Computed values

At the r2SCAN+U level, Ba8V7O22 (space group #12) shows a bulk modulus of 96 GPa.